DFT results

CaRuN3 (space group P2/m) by r2SCAN meta-GGA → lightness in the CIE L*a*b* color space 79, CIE 1976 a* coordinate 1, CIELAB b* (+ yellow, − blue) 4, metric chroma C*<sub>ab</sub> 5
Ti2NiAl (space group I4/mmm) by r2SCAN meta-GGA → lightness in the CIE L*a*b* color space 76, CIE 1976 a* coordinate 0.00, CIELAB b* (+ yellow, − blue) -3, metric chroma C*<sub>ab</sub> 3
orthorhombic BaIn<sub>3</sub> (space group Cmcm) by r2SCAN meta-GGA → lightness in the CIE L*a*b* color space 85, CIE 1976 a* coordinate -2, CIELAB b* (+ yellow, − blue) 0.00, metric chroma C*<sub>ab</sub> 2
cubic MgHfCu<sub>2</sub> (space group Fm-3m) by r2SCAN meta-GGA → lightness in the CIE L*a*b* color space 69, CIE 1976 a* coordinate 9, CIELAB b* (+ yellow, − blue) -2, metric chroma C*<sub>ab</sub> 9
hexagonal ScAgIn (space group P-62m) by r2SCAN meta-GGA → lightness in the CIE L*a*b* color space 77, CIE 1976 a* coordinate 1, CIELAB b* (+ yellow, − blue) 7, metric chroma C*<sub>ab</sub> 7
monoclinic TaNb (space group P2<sub>1</sub>/m) by r2SCAN meta-GGA → lightness in the CIE L*a*b* color space 74, CIE 1976 a* coordinate 4, CIELAB b* (+ yellow, − blue) -3, metric chroma C*<sub>ab</sub> 5
SrAu4Zn2Al (space group R-3m) by r2SCAN meta-GGA → lightness in the CIE L*a*b* color space 85, CIE 1976 a* coordinate 3, CIELAB b* (+ yellow, − blue) -2, metric chroma C*<sub>ab</sub> 4
tetragonal Nb<sub>5</sub>Rh<sub>4</sub>Cu (space group P4/mmm) by r2SCAN meta-GGA → lightness in the CIE L*a*b* color space 83, CIE 1976 a* coordinate -2, CIELAB b* (+ yellow, − blue) 3, metric chroma C*<sub>ab</sub> 3
Ca2PdGe (space group Amm2) by r2SCAN meta-GGA → lightness in the CIE L*a*b* color space 76, CIE 1976 a* coordinate 3, CIELAB b* (+ yellow, − blue) 8, metric chroma C*<sub>ab</sub> 9
tetragonal Sr<sub>2</sub>CaPt<sub>4</sub>Sn<sub>3</sub> (space group P-4m2) by r2SCAN meta-GGA → lightness in the CIE L*a*b* color space 78, CIE 1976 a* coordinate -4, CIELAB b* (+ yellow, − blue) 17, metric chroma C*<sub>ab</sub> 18
orthorhombic ScNiB<sub>4</sub> (space group Pbam) by r2SCAN meta-GGA → lightness in the CIE L*a*b* color space 70, CIE 1976 a* coordinate 3, CIELAB b* (+ yellow, − blue) 2, metric chroma C*<sub>ab</sub> 3
Ba5Zn4Al (space group P4/mmm) by r2SCAN meta-GGA → lightness in the CIE L*a*b* color space 83, CIE 1976 a* coordinate -4, CIELAB b* (+ yellow, − blue) -3, metric chroma C*<sub>ab</sub> 5
rhombohedral Ca<sub>4</sub>MgAl<sub>2</sub> (space group R-3m) by r2SCAN meta-GGA → lightness in the CIE L*a*b* color space 74, CIE 1976 a* coordinate -2, CIELAB b* (+ yellow, − blue) -9, metric chroma C*<sub>ab</sub> 9
quaternary Heusler VFeCoSi by r2SCAN meta-GGA → lightness in the CIE L*a*b* color space 83, CIE 1976 a* coordinate -3, CIELAB b* (+ yellow, − blue) -2, metric chroma C*<sub>ab</sub> 4
hexagonal Ba<sub>5</sub>Ga<sub>5</sub>Si (space group P-6m2) by r2SCAN meta-GGA → lightness in the CIE L*a*b* color space 76, CIE 1976 a* coordinate 1, CIELAB b* (+ yellow, − blue) 2, metric chroma C*<sub>ab</sub> 3
tetragonal SrSn<sub>2</sub>Bi (space group P4/mmm) by r²SCAN+rVV10 → lightness in the CIE L*a*b* color space 91, CIE 1976 a* coordinate -1, CIELAB b* (+ yellow, − blue) 2, metric chroma C*<sub>ab</sub> 2
cubic Hf<sub>2</sub>Rh<sub>6</sub>B (space group Fm-3m) by r2SCAN meta-GGA → lightness in the CIE L*a*b* color space 75, CIE 1976 a* coordinate 2, CIELAB b* (+ yellow, − blue) -3, metric chroma C*<sub>ab</sub> 4
orthorhombic La<sub>6</sub>In<sub>5</sub>Bi (space group Immm) by r2SCAN meta-GGA → lightness in the CIE L*a*b* color space 81, CIE 1976 a* coordinate 0.00, CIELAB b* (+ yellow, − blue) 6, metric chroma C*<sub>ab</sub> 6
hexagonal Mg<sub>14</sub>AlSi (space group P-6m2) by r2SCAN meta-GGA → lightness in the CIE L*a*b* color space 95, CIE 1976 a* coordinate 0.00, CIELAB b* (+ yellow, − blue) 0.00, metric chroma C*<sub>ab</sub> 0.00
LaPt3Au2 (space group P6/mmm) by r2SCAN meta-GGA → lightness in the CIE L*a*b* color space 81, CIE 1976 a* coordinate 1, CIELAB b* (+ yellow, − blue) 6, metric chroma C*<sub>ab</sub> 6